First-principles data

Crystal & Space group & Theory & States at the Fermi level [per eV per atom] \\
\hline
CuAu5Al4 & Immm & r2SCAN & 0.23 \\